Calculated properties

Fe(100) covered by ZrB2(10-11) / r2SCAN+rVV10 / work of interfacial separation: 3.90 J m-2 / shortest nearest-neighbor distance across the interface: 2.06 Å / junction contact potential: 0.386 eV
Zr(0001) covered by fcc Co(111) / r2SCAN+rVV10 / work of interfacial separation: 4.57 J m-2 / shortest nearest-neighbor distance across the interface: 2.49 Å / junction contact potential: 0.87 eV
BaCu2O2(100) covered by GdScO3(110) / r2SCAN+rVV10 / work of interfacial separation: 1.50 J m-2 / shortest nearest-neighbor distance across the interface: 1.87 Å / interface dipole barrier: -0.15 eV
P-6m2 TaN(10-10) on P4/nmm LaCuOS(001) / r2SCAN+rVV10 (remark: this method failed a lab check: work of separation) / work of interfacial separation: 1.31 J m-2
ZrMo2O8(001) covered by AlGaAs2(100) [zincblende (110)] / r2SCAN+rVV10 / work of interfacial separation: 0.879 J m-2 / shortest nearest-neighbor distance across the interface: 1.80 Å / interface dipole barrier: 0.146 eV
Ag(001) coating on KCl(001) / r2SCAN+rVV10 (remark: this method failed a lab check: a work of adhesion's change between two substrates) / work of separation (WoS): 0.37 J m-2 / W_adh (upper limit 2 × metal surface energy): 0.37 J m-2 / equilibrium wetting angle θeq: 136 degrees
BeO(0001)A covered by hexagonal GaN(10-10) / r2SCAN+rVV10 / work of interfacial separation: 1.53 J m-2 / shortest nearest-neighbor distance across the interface: 1.71 Å / interface dipole barrier: 1.20 eV
BaMoO4(001) covered by BiOCl(001) / r2SCAN+rVV10 / work of interfacial separation: 0.530 J m-2 / shortest nearest-neighbor distance across the interface: 3.01 Å / interface dipole barrier: 0.543 eV
Cu(100) covered by IrGe(001) / r2SCAN+rVV10 / work of interfacial separation: 2.79 J m-2 / shortest nearest-neighbor distance across the interface: 2.25 Å / junction contact potential: 0.06 eV
Zr5Al3C(10-10) covered by SrHg(100) / r2SCAN+rVV10 / work of interfacial separation: 2.23 J m-2 / shortest nearest-neighbor distance across the interface: 2.67 Å / junction contact potential: -0.80 eV
Ba(110) coating on Al-terminated Ti2AlC(0001) / r2SCAN+rVV10 / work of separation (WoS): 1.35 J m-2 / W_adh (upper limit 2 × metal surface energy): 0.80 J m-2 / equilibrium wetting angle θeq: 0 degrees / interfacial spacing d: 2.82 Å
Au(111) covered by 1T'-MoTe2(001) / r2SCAN+rVV10 / work of interfacial separation: 0.866 J m-2 / shortest nearest-neighbor distance across the interface: 2.66 Å / junction contact potential: -0.512 eV
Ta2O5(100) covered by Hf3Al3C5(0001) / r2SCAN+rVV10 (remark: this method failed a lab check: work of separation) / work of interfacial separation: 2.21 J m-2
Fm-3m K2Te(111) on F-43m AlP(110) / r2SCAN+rVV10 / work of interfacial separation: 0.19 J m-2 / shortest nearest-neighbor distance across the interface: 3.23 Å / interface dipole barrier: -1.10 eV
Bi2GeO5(100) covered by ScPt3(100), fit 2 / r2SCAN+rVV10 (remark: this method failed a lab check: work of separation) / work of interfacial separation: 2.84 J m-2
SrMg2Sb2(0001) covered by ZnSb(010) / r2SCAN+rVV10 / work of interfacial separation: 0.63 J m-2 / shortest nearest-neighbor distance across the interface: 2.62 Å / interface dipole barrier: 0.88 eV